Simulation summary

DFT-r2SCAN run on ZnPdCe in P-62m finished: unit cell volume (Z = 3) = 188.7 Å³, volume per atom = 20.97 Å³
DFT-r2SCAN run on TiSc3S4 in Pm-3m finished: unit cell volume = 139.2 Å³, number of atoms in the cell = 8
PET-MAD-S 1.6 (machine-learned potential) run on ZrAu2K2Te4 in C2 finished: unit cell volume (36 atoms) = 1182 Å³
optPBE-vdW run on Sn2S3Se in P-3m1 finished: unit cell volume = 302.0 Å³, number of formula units Z = 2
PBE+U run on MnSr2P2O9 in P21/m finished: unit cell volume = 368.2 Å³, number of formula units Z = 2, volume per atom = 13.15 Å³
r2SCAN+D4 run on EuK2GeSe5 in P21/c finished: unit cell volume (Z = 4) = 1034 Å³
PBE+D3(BJ) run on Mo3SSe4Te in Cm finished: unit cell volume (Z = 2) = 360.4 Å³
DFT-PBEsol run on Mo2NbTi in P2/m finished: unit cell volume = 63.38 Å³, number of atoms in the cell = 4
r2SCAN+U+rVV10 run on CuAg2KCl6 in P1 finished: unit cell volume = 241.3 Å³, number of atoms in the cell = 10
DFT-r2SCAN run on CrTi2Ge6 in C222 finished: unit cell volume (18 atoms) = 279.4 Å³
LAK run on ZnKP in P63/mmc finished: unit cell volume (6 atoms) = 147.5 Å³
r2SCAN+U run on V2CaO5 in Pmmn finished: unit cell volume = 200.0 Å³, number of atoms in the cell = 16
PET-OMat-S+D3(BJ) (machine-learned potential) run on LaKTe2 in R-3m finished: unit cell volume (hexagonal axes, Z = 3) = 451.1 Å³
N12 run on ZnCdS2 in P4/mmm finished: unit cell volume = 71.77 Å³, number of formula units Z = 1
PET-OMAD-S (machine-learned potential) run on LaAl2Ca in Fm-3m finished: unit cell volume = 402.5 Å³, number of atoms in the cell = 16
r2SCAN+U run on cubic strontium manganite finished: unit cell volume = 54.80 Å³, number of formula units Z = 1, volume per atom = 10.96 Å³